First-principles data

Co2Ni [Pnma] by SOGGA → density of states within about 0.4 eV of the Fermi energy 1.092 states/eV per atom, spin polarization ratio near the Fermi energy -63.24 %, maximum local spin moment 1.647 μ_B
cubic Ti₆Ga₂O [Fm3̄m, cubic], (110) surface, 2 Ti termination above Ti₂Ga₂O by DFT (r2SCAN) → direction-averaged surface stress (tensile positive) 1.0 N/m
MgAl2Te4 [I-4], at 300 K by r2SCAN+rVV10 → lattice contribution to the thermal conductivity 5.1 W/mK, lattice thermal conductivity κl in the absence of isotopic disorder 5.2 W/mK, κph with boundary scattering for 100 nm grains 2.9 W/mK, phonon thermal diffusivity 4.3 mm²/s, isochoric heat capacity per unit volume 1.19 MJ/(m³ K), anharmonic phonon line width in % of frequency (heat-capacity-weighted average) 0.71
chalcopyrite copper indium telluride by r2SCAN+rVV10 → second-order elastic constant C11 70.1 GPa, second-order elastic constant C12 43.7 GPa, second-order elastic constant C13 42.9 GPa, second-order elastic constant C33 69.4 GPa, second-order elastic constant C44 29.9 GPa, second-order elastic constant C66 30.3 GPa
MgMnV2O6 [Cm] by r2SCAN+U → formation enthalpy -2.51 eV per atom
triclinic gadolinium pyrogermanate (Gd₂Ge₂O₇) [P1, triclinic] by hybrid DFT (HSE06) → electronic dielectric constant 3.53, refractive index (RI) 1.88, birefringence magnitude 0.016, reflectivity below the band gap 0.093, αe 15.6 Å³ per formula unit [measured: Gd2Ge2O7 (phase not stated): refractive index = 1.922]
orthorhombic Pa₂GaAs [Cmcm, orthorhombic] by hybrid DFT (HSE06) → theoretical bandgap 0.00 eV
monoclinic MgMnCm₂O₆ [P2₁/c, monoclinic] by hybrid DFT (HSE06) → maximum magnitude of the sphere-integrated Cm moment 6.42 μ_B, size of the largest magnetic moment inside any manganese atomic sphere 2.62 μ_B
Sr(ClO4)2·4H2O [P-1] by r2SCAN+rVV10 → hole DOS effective mass 14 m_e, effective density of states in the valence band at room temperature 1.3e+21 cm⁻³, energy separation between the two highest valence bands 0.00 eV
trigonal HfZr₂MoN₄ [P3m1, trigonal], phosphorus dopant on a nitrogen site (next to 3 Hf and 3 Mo), 1 of 16 replaced by DFT (PBEsol) → density of states within about 0.4 eV of the Fermi energy 0.393 states/eV per atom
AuHfTiO5 [P-1] by r2SCAN+U → cell volume per atom 12.3 A^3/atom
Ti4InAsN2 [P-6m2] by DFT (r2SCAN) → resistivity–mean free path product along the worst axis 25.3 ×10⁻¹⁶ Ω m²